Simulation summary

compound & symmetry & method & remark & result \\
\hline
LiAgSn$_{2}$S$_{4}$ & No. 42 & r2SCAN meta-GGA & - & energy above hull 75 meV/atom; cohesive energy 3.41 eV/atom; states at Fermi level 0.11 per eV per atom; unenhanced Sommerfeld coefficient 2.16 mJ/(mol K²); density 4.25 g/cm³; formation energy with spin-orbit coupling -0.561 eV/atom \\
Ba$_{3}$SrMg$_{2}$Si$_{4}$O$_{14}$ & No. 8 & r2SCAN meta-GGA & - & isochoric heat capacity (50 K) 82 J/(mol K); isochoric heat capacity (100 K) 192 J/(mol K); isochoric heat capacity (200 K) 336 J/(mol K); isochoric heat capacity (298 K) 422 J/(mol K); isochoric heat capacity (600 K) 535 J/(mol K); isochoric heat capacity (1000 K) 574 J/(mol K) \\
Ca$_{4}$MnTe$_{5}$ & No. 82 & a learned potential, harmonic, on a structure that the potential relaxed and DFT didn't & - & ratio of the lowest phonon gap's upper edge to its lower (1 if there is no gap) by a learned potential 1.49; zero-point energy by a learned potential 23.1 meV per atom; vibrational entropy at 298 K by a learned potential 440 J/(mol K) \\
amorphous Zn69Ga22In9 oxide & - & r2SCAN+rVV10 & a learned potential made the glass & vibrational entropy at 300 K 2.75 k_B per atom; zero-point energy 60.7 meV/atom \\
SnMo$_{2}$O$_{5}$ & No. 14 & PET-MAD, harmonic, at constant volume, on a structure that the potential relaxed and DFT didn't & - & harmonic heat capacity at 298 K by a learned potential 157.6 J/(mol K) \\
SrCa2Zn2 & Cmmm & r2SCAN meta-GGA & - & energy above hull 11 meV/atom; cohesive energy 1.97 eV/atom; states at Fermi level 0.78 per eV per atom; unenhanced Sommerfeld coefficient 9.20 mJ/(mol K²); density 3.12 g/cm³ \\
Hf3ZrV8 & P3m1 & r2SCAN meta-GGA & - & energy above hull 34 meV/atom; cohesive energy 5.15 eV/atom; states at Fermi level 1.30 per eV per atom; unenhanced Sommerfeld coefficient 36.8 mJ/(mol K²); density 8.56 g/cm³; formation energy with spin-orbit coupling 0.026 eV/atom \\
ScTiAl6 & Fm-3m & r2SCAN meta-GGA & - & mean linear thermal expansion coefficient at 300 K 11.35 10⁻⁶/K; mean Grüneisen parameter at 300 K 1.571; heat capacity at constant pressure at 300 K 180.24 J/(mol K); entropy at 298.15 K 179.52 J/(mol K) \\